Computed values

NaAlMo$_2$O$_8$ (C2/c, #15)
functional: r2SCAN
hole Frohlich coupling: 7.84
mean longitudinal polar phonon: 59 meV

ordered Rb$_{0.5}$Na$_{0.5}$ZnP (P$\bar{3}$m1, #164)
functional: r2SCAN
electron mass (in the ab plane): 0.35 m_e
electron mass (along c): 0.63 m_e

FeSb$_4$ (C222$_1$, #20), Fe-57 Moessbauer spectrometry
functional: r2SCAN
isomer shift against α-iron (Fe): 0.43 mm/s
quadrupole splitting (Fe): -0.51 mm/s
field gradient Vzz (Fe): -3.05 ×10²¹ V/m²
field gradient's asymmetry (Fe): 0.28

melt-quenched amorphous hafnium silicon oxide (Si/(Hf+Si) = 0.05)
functional: r²SCAN+rVV10
remark: a learned potential made the glass; this method failed its lab check; its conductivities tend to be low
Allen-Feldman thermal conductivity (100 K): 0.405 W/(m K)
Allen-Feldman thermal conductivity (150 K): 0.555 W/(m K)
Allen-Feldman thermal conductivity (200 K): 0.669 W/(m K)
Allen-Feldman thermal conductivity (250 K): 0.753 W/(m K)
Allen-Feldman thermal conductivity (400 K): 0.890 W/(m K)
Allen-Feldman thermal conductivity (500 K): 0.933 W/(m K)

Y11Cu4Al9 (Cmmm)
functional: r2SCAN
formation energy: -0.42 eV per atom

GdAgOSe (P4bm, #100)
functional: r2SCAN
volume: 18.7 Å³ per atom

chalcopyrite ZnGeSb$_2$, K in an interstitial position
functional: a hydrogen-like model (on r²SCAN's band mass)
remark: a hydrogen-like estimate
defect's donor level, below the conduction-band bottom: 0.00 eV
defect's deepest level, from the nearer band edge: 0.00 eV

K2NaCo(CN)6 (P21/c)
functional: r2SCAN
static dielectric constant: 5.4

Ba$_7$Ta$_2$Nb$_4$O$_{21}$ (R$\bar{3}$m, #166)
functional: r2SCAN
nearest neighbours (Nb–O): 1.84 Å
nearest neighbours (Ta–O): 1.95 Å
nearest neighbours (Ba–O): 2.69 Å

CeAc$_2$CuS$_5$ (Cmc2$_1$, #36)
functional: r2SCAN
sizes of spin moments (with spin-orbit coupling, Ce): 0.95 μB
net spin moment (with spin-orbit coupling): 0.96 μB per formula unit

Na$_2$NiF$_5$ (C2/c, #15)
functional: r²SCAN+U
electrons per atom (filled shells, Ni 3d): 7.9
band centre from the valence band top (filled shells, Ni 3d): -2.80 eV
electrons per atom (filled shells, F 2p): 5.7
band centre from the valence band top (filled shells, F 2p): -2.21 eV

Ba$_5$Bi$_2$O$_2$ (C2/m, #12)
functional: r²SCAN with spin–orbit coupling
remark: The undoped crystal's own electrons and holes change the coefficient by 10 μV/K or more up to 10¹⁹ per cm³ at 900 K, and the second set's often at heavier doping and lower temperature too. Those values hang on the gap, and on giving electrons and holes the same relaxation time. r2SCAN usually makes a gap too narrow. HSE06 gives these bands a gap of 1.11 eV
undoped conductivity over relaxation time (best conducting, 600 K): 0.0012 ×10¹⁸ per Ω m s
undoped conductivity over relaxation time (best conducting, 900 K): 0.041 ×10¹⁸ per Ω m s
undoped conductivity over relaxation time (second, 600 K): 0.00082 ×10¹⁸ per Ω m s
undoped conductivity over relaxation time (second, 900 K): 0.034 ×10¹⁸ per Ω m s
undoped conductivity over relaxation time (third, 600 K): 0.00031 ×10¹⁸ per Ω m s
undoped conductivity over relaxation time (third, 900 K): 0.013 ×10¹⁸ per Ω m s

Ag2Ti4O9 (C2/m), interstitial O
functional: r²SCAN with HSE06 band edges
remark: further charges may be stable
transition level above valence band (+1/0): 0.79 eV
transition level below conduction band (+1/0): 2.38 eV
transition level above valence band (0/-2): 1.20 eV
transition level below conduction band (0/-2): 1.97 eV

beta-ZnP$_2$
functional: r²SCAN with spin–orbit coupling
remark: The undoped crystal's own electrons and holes change the coefficient by 10 μV/K or more up to 10¹⁸ per cm³ at 900 K, and the second set's often at heavier doping and lower temperature too. Those values hang on the gap, and on giving electrons and holes the same relaxation time. r2SCAN usually makes a gap too narrow. HSE06 gives these bands a gap of 1.45 eV
undoped conductivity over relaxation time (600 K): 0.00068 ×10¹⁸ per Ω m s
undoped conductivity over relaxation time (900 K): 0.030 ×10¹⁸ per Ω m s

Ca$_2$Pb$_2$MgSnTe$_6$ (C2/m, #12), H in an interstitial position
functional: r²SCAN+rVV10, against HSE06's band edges
defect's donor level, below the conduction-band bottom: 0.71 eV
defect's acceptor level, above the valence-band top: 0.35 eV
defect's deepest level, from the nearer band edge: 0.35 eV
formation energy of interstitial H⁺ at the valence-band top: 1.51 eV

CaMo$_2$O$_4$ (I4$_1$/amd, #141), uniaxial strain ε = +3.6% along [100]
functional: PBEsol+DMFT
theoretical band gap: 0.00 eV